PBEsol predicts that SnGe5Se6 (Pm) has a cell volume (12 atoms) of 274.0 Å³ and a volume per atom of 22.83 Å³.
HSE06 gives Ir7 Ni2 Rh1 (P3m1, No. 156) a cell volume (10 atoms) of 133.7 Å³.
MACE-MPA-0+D3(BJ) (machine-learned potential) predicts that In1 N3 Sc2 (P4/mmm, No. 123) has a cell volume (Z = 2) of 140.5 Å³ and a volume per atom of 11.71 Å³.
r²SCAN gives Hg1 Ti1 (P4/nmm, No. 129) a cell volume (Z = 2) of 75.35 Å³.